HSE06 run on AlN, vacancy–S defect pair (V_{Al}–S_{N}) (remark: S_N–v_Al can rearrange into a lower defect) finished: E(0/+) - E_VBM = 1.58 eV, E_CBM - E(0/+) = 4.01 eV, E(-/0) - E_VBM = 2.02 eV, E_CBM - E(-/0) = 3.57 eV, E(2-/-) - E_VBM = 2.49 eV, E_CBM - E(2-/-) = 3.11 eV
PBE run on orthorhombic Cs2CuNbSe4 (space group Fddd, No. 70) finished: calculated lowest direct bandgap = 1.97 eV
r2SCAN+rVV10 run on orthorhombic AgInSbSe4 (space group Imma, No. 74), at 300 K (remark: metallic, and in good metals electrons carry most of the heat; the lattice part leaves out scattering by electrons, so may be too high) finished: κL ∥ a (within one 100 nm grain) = 0.69 W/(m·K), κL ∥ b (within one 100 nm grain) = 0.80 W/(m·K), lattice thermal conductivity κL of an individual 100 nm crystallite along the c axis = 0.71 W/(m·K)
HSE06 run on GaN, vacancy–Cd defect pair (V_{Ga}–Cd_{Ga}) (remark: Cd_Ga–v_Ga(0) can rearrange into a lower defect; the host may rearrange around Cd_Ga–v_Ga(0); Cd_Ga–v_Ga can rearrange into a lower defect) finished: E(2-/0) - E_VBM = 1.72 eV, E_CBM - E(2-/0) = 1.48 eV
r2SCAN run on wurtzite-derived MgGeN2 finished: volumetric mass density = 4.42 g cm⁻³, formation energy ΔEcp relative to the most competing phases = -255 meV atom⁻¹, cohesive energy of the solid = 4.53 eV per atom; vs measured: density = 4.41 g/cm³ (X-ray density, X-ray powder diffraction)
r2SCAN+rVV10 run on trigonal BaSrAu2Bi2 (space group P-3m1, No. 164) finished: ε2 at 0.5 eV excluding the intraband (Drude) term = 8.6, ε2 at 0.75 eV excluding the intraband (Drude) term = 10, ε2 at 1 eV excluding the intraband (Drude) term = 9.7, ε2 at 1.25 eV excluding the intraband (Drude) term = 8.2, ε2 at 1.5 eV excluding the intraband (Drude) term = 14, ε2 at 2 eV excluding the intraband (Drude) term = 24
MACE-MPA-0 (machine-learned potential) run on Lu3Sb2S (space group P-3m1) finished: lowest optical phonon frequency at Γ (imaginary shown as negative) = 59.10 cm^-1
r2SCAN run on orthorhombic Sr5P2O2 (space group Pbcm, No. 57) finished: volumetric mass density = 3.96 g cm⁻³, formation energy ΔEcp relative to the most competing phases = 52 meV atom⁻¹, cohesive energy of the solid = 4.37 eV per atom
r2SCAN run on orthorhombic Ca2Pd2Cu (space group Immm, No. 71) finished: g(EF) = 0.31 per eV per atom
r2SCAN+rVV10 run on rhombohedral Ti8C5(0001)/hexagonal Tm(0001) interface finished: ideal work of separation (W_sep) = 3.99 J/m^2, minimum interfacial distance = 2.38 angstrom, ΔΦ (film relative to the substrate) = 1.48 eV
r2SCAN+rVV10 run on Cu2ZnGeTe4 (space group I-4) finished: (Vxx − Vyy)/Vzz at the Te site = 0.25
r2SCAN+rVV10 run on Y2Ni2Sn (space group Immm) finished: plasma frequency for light polarized along a = 4.00 eV, plasma frequency along the b axis = 2.85 eV, ωp,c = 3.79 eV, max. eigenvalue of the ωp tensor = 4.00 eV
r2SCAN run on Cu2AuGa (space group I-4m2) finished: Ga 4p orbital occupancy per atom = 2.7, DOS-weighted average of E − EF over occupied Ga 4p states = -4.19 eV
r2SCAN run on tetragonal Sr2Zn4InSi3 (space group P-4m2, No. 115) finished: dNN(Zn–Si) = 2.43 angstrom, dNN(Zn–In) = 2.68 angstrom, dNN(Sr–Si) = 3.27 angstrom
r2SCAN run on rhombohedral CuNi3S8 (space group R-3, No. 148) finished: g(EF) = 0.18 per eV per atom
r2SCAN run on monoclinic SrNiPdBi2 (space group P2_1/m, No. 11) finished: unscreened Drude ħω_p = 3.81 eV, unscreened plasma energy (minimum over polarisation directions) = 2.69 eV, energy of the lowest plasmon mode = 13.15 eV, plasmonic quality factor −ε1/ε2 at 633 nm = 0.57, solar-weighted absorptance of an optically thick sample = 41 %, luminous transmittance of a 10 nm thick film = 52 %
r2SCAN run on rhombohedral BaIn2As2O7 (space group R32, No. 155) finished: E_hull = 138 meV atom⁻¹, cohesive energy of the solid = 4.49 eV per atom, volumetric mass density = 4.32 g cm⁻³
r2SCAN+rVV10 with HSE06 band edges run on Ia-3 Y2O3(110) on P-4m2 AlInAs2(112) [zincblende (110)] finished: valence band lineup (film measured from the substrate) = -2.39 eV, conduction band lineup (film measured from the substrate) = 1.89 eV
PBEsol run on orthorhombic Ba6NaCd2In3 (space group Immm, No. 71), +1% biaxial strain in the (010) plane finished: average volume per atom = 37 A^3/atom
HSE06 run on tetragonal W2RuNi (space group P4/mmm, No. 123) finished: lowest optical phonon frequency at Γ (imaginary shown as negative) = 112.7 cm^-1
HSE06 run on orthorhombic K2CdSn (space group Cmcm, No. 63) finished: calculated widest gap in the density of states around EF = 0.303 eV, calculated energy separation between the highest filled and lowest empty states = 0.303 eV
r2SCAN+U run on rhombohedral CeCoF6 (space group R-3m, No. 166) finished: maximum spin moment within an atomic sphere = 2.64 Bohr magnetons
PBEsol run on tetragonal Fe6NiPtN2 (space group I4/mmm, No. 139) finished: near-Fermi-level density of states (DOS, window half-width ≈ 0.4 eV) = 0.993 states/eV per atom, spin polarization around the Fermi energy = -49.95 %, largest single-site spin moment (m_max) = 2.387 Bohr magnetons
r2SCAN run on trigonal BaPtOsO6 (space group P312, No. 149) finished: Curie transition temperature = 56 K, T_ord (mean field) = 74 K, Weiss constant θ = 74 K, magnon band width = 30 meV